Computed values

We ran r²SCAN on Zn2CuNi [No. 123] and found that its plasma energy is 7.4 eV, its root mean square Fermi speed is 0.79 ×10⁶ m/s, its states of both spins at Fermi level is 0.40 per eV per atom, its electron phonon coupling lambda is 0.21, its transport electron phonon coupling is 0.26 and its phonon energy below which half of the transport coupling lies is 16 meV.

When SnAu5 [No. 12] is calculated with PBEsol, the formation energy is -0.05 eV per atom. As measured, SnAu5 (ζ′, hcp, R32) has a formation enthalpy of -34.8 kJ/mol.

When orthorhombic BaZnOS(010) covered by tetragonal Co2B(101) is calculated with r²SCAN+rVV10, the shortest distance across is 2.23 Å and the interface dipole is 0.56 eV.

When an ultrathin sheet of BiSb2GaTe6 [No. 8] (1 layer) is calculated with HSE06+D3, the mean distance to the nearest neighbour is 2.817 Å, the height between the outermost atoms is 7.902 Å, the lattice constant a is 4.267 Å and the lattice constant b is 7.189 Å.

When iron(II) aluminate (FeAl2O4) [No. 1] is calculated with r²SCAN+U, the mean Bader charge (Fe) is 1.43 e, the mean Bader charge (Al) is 2.58 e and the mean Bader charge (O) is -1.65 e.

When TiIrPtNi [Pmmm] is calculated with HSE06, the lowest optical phonon at the zone centre (negative if imaginary) is 117.8 cm⁻¹.

We ran PBEsol on the neutral v_U defect in RuUB4 [No. 65] (24-atom cell) and found that its mean outward shift of the defect site's first shell of neighbours is -0.018 Å and its largest shift of a host atom is 0.116 Å.

We ran HSE06+D3 on cesium platinide (Cs2Pt) [No. 194] and found that its calculated least direct gap is 2.31 eV, its calculated band gap with spin-orbit coupling is 1.60 eV, its density is 6.14 g/cm³ and its energy above competing phases is 229 meV/atom.

When the V8O15 (-111) surface [No. 2] is calculated with r²SCAN, the work function is 5.49 eV.

When SnCu2Cl6 [No. 146] is calculated with r²SCAN+D3(BJ)-ATM+SOC, the hole mass (harmonic mean over directions) is 3.116 m_e.

We ran LDA on rutile vanadium dioxide (spins 90° spiral) and found that its largest spin moment on one atom is 0.173 μB and its energy relative to the parallel start is 19.17 meV per V atom.

We ran r²SCAN on RhSrSbO6 [No. 149] and found that its nearest neighbours (Rh–O) is 1.96 Å, its nearest neighbours (Sb–O) is 1.99 Å and its nearest neighbours (Sr–O) is 2.54 Å.

We ran r²SCAN+rVV10 shifted to the HSE06 gap on CrPHS [R3m] and found that its calculated onset above band gap is 0.00 eV, its onset of direct absorption at 10 per μm is 1.22 eV, its direct absorption at 589 nm is 19 per μm and its efficiency of an ideal solar cell 0.5 μm thick by direct absorption is 33.3 %.

When GaSe(0001) [P6_3/mmc] covered by cubic Cu(111) is calculated with r²SCAN+rVV10 (remark: this method failed a lab check: work of separation), the work of separation is 0.643 J/m².

We ran r²SCAN+U on MnCsHP3O10 [No. 5] and found that its electron mass (along a) is 0.58 m_e and its electron mass (along b) is 0.59 m_e.

When InScS2 [No. 160] is calculated with r²SCAN (remark: signs depend on the cell's orientation), the electrons' part of the Pockels coefficient (r33) is 2.34 pm/V, the electrons' part of the Pockels coefficient (r13) is -0.44 pm/V, the electrons' part of the Pockels coefficient (r22) is -0.95 pm/V and the electrons' part of the Pockels coefficient (r51) is -0.41 pm/V.